Calculated properties

| Crystal | Space group | Theory | Result |
|---|---|---|---|
| titanite-type CaGe2O5 | C2/c | r2SCANh | unit cell volume 361.9 Å³; number of formula units Z 4 |
| rhombohedral Li2TaNbO6 | R3 | MACE-MPA-0+D3(BJ) (machine-learned potential) | unit cell volume (hexagonal axes) 319.6 Å³; number of formula units Z 3 |
| orthorhombic CrNiRh | Imma | r2SCAN | unit cell volume (Z = 8) 300.2 Å³ |
| tetragonal Zr2Ni2SnSb | I-42d | r2SCAN | unit cell volume (24 atoms) 456.2 Å³ |